SevenNet-0 (machine-learned potential) predicts that Ba1 N2 S4 Sr1 Ta2 in I4mm has a cell volume V of 413.0 Å³ and a number of formula units Z of 2.
r2SCAN gives Ru1 Si2 in Fm-3m a volume of the conventional unit cell of 179.7 Å³, a number of formula units Z of 4 and a volume per atom of 14.98 Å³.
HSE06 predicts that As4 Ga1 In4 P1 in Cm has a cell volume V of 534.5 Å³, a number of atoms in the cell of 20 and a volume per atom of 26.72 Å³.
r2SCAN predicts that Lu2AlGaB8 in Amm2 has a cell volume V of 238.6 Å³ and a number of atoms in the cell of 24.
MACE-MPA-0 (machine-learned potential) gives Br3 Cd1 Cl3 Cs2 Sn1 in Pmmm a unit cell volume of 356.1 Å³, a number of atoms in the cell of 10 and a volume per atom of 35.61 Å³.
HSE06 predicts that Au1 Ni4 Sc1 in F-43m has a unit-cell volume of 309.3 Å³ and a number of formula units Z of 4.
r2SCAN predicts that Hf4 Mn7 Nb2 in R-3m has a volume of the conventional unit cell (hexagonal axes) of 641.5 Å³ and a number of formula units Z of 3.
OFR2 gives chalcopyrite magnesium germanium arsenide a unit cell volume (Z = 4) of 389.1 Å³.